When Hf2WPd (space group P4/mmm) is calculated with BEEF-vdW, the unit cell volume (Z = 1) is 74.18 Å³. We ran PBE on Sn2Ge5Si (space group P3m1) and found that its unit cell volume is 211.4 Å³ and its number of formula units Z is 1. We ran r2SCAN on hexagonal Mn3Ge (space group P63/mmc) and found that its unit cell volume (Z = 2) is 109.3 Å³. We ran PET-MAD-S 1.6 (machine-learned potential) on Si$_4$GeC$_3$ (space group P3m1) and found that its unit cell volume is 105.4 Å³ and its number of formula units Z is 1. When B2 ScRu (space group Pm-3m) is calculated with r²SCANh, the unit cell volume is 32.38 Å³ and the number of formula units Z is 1. We ran r2SCAN on CsLiPbGeO4 (space group Cmc21) and found that its unit cell volume is 583.0 Å³, its number of atoms in the cell is 32 and its volume per atom is 18.22 Å³. When In$_2$Ga$_3$N$_5$ (space group R3m) is calculated with PBEsol, the unit cell volume (hexagonal axes, 30 atoms) is 389.5 Å³ and the volume per atom is 12.98 Å³. We ran r²SCAN+rVV10 on ThMnPN (space group P4/nmm) and found that its unit cell volume is 142.0 Å³ and its number of formula units Z is 2. We ran PBEsol on BaAl2O4 (space group P6322) and found that its unit cell volume is 208.0 Å³ and its number of formula units Z is 2. We ran r²SCAN0 on dodecacalcium hepta-aluminate (space group I$\bar{4}$) and found that its unit cell volume (118 atoms) is 1691 Å³. We ran optB88-vdW on ZrTaSnSe$_6$ (space group P3m1) and found that its unit cell volume (9 atoms) is 229.5 Å³ and its volume per atom is 25.50 Å³. When TaTiMoP$_3$ (space group R3) is calculated with TM, the unit cell volume (hexagonal axes) is 267.9 Å³ and the number of formula units Z is 3. When SnSi$_7$C$_8$ (space group P3m1) is calculated with PBE+D3, the unit cell volume is 176.9 Å³ and the number of formula units Z is 1. We ran HSE06 on TlYO$_3$ (space group R3c) and found that its unit cell volume (hexagonal axes, Z = 6) is 433.2 Å³. When Pd3PtAl3Si (space group R3) is calculated with r2SCAN, the unit cell volume (hexagonal axes, 24 atoms) is 342.2 Å³. We ran PBE+U on CaNb$_2$V$_2$O$_{11}$ (space group R$\bar{3}$m) and found that its unit cell volume (hexagonal axes, 48 atoms) is 721.0 Å³.